Simulation summary

* In2BiSb (No. 115), Sb-121 Mossbauer data: r²SCAN+rVV10 isomeric shift of Sb referred to InSb 0.22 mm/s, quadrupolar coupling constant at the Sb nucleus 0.29 mm/s, principal component of the electric field gradient at the antimony site -0.66 ×10²¹ V/m², Sb-site field-gradient asymmetry parameter 0.00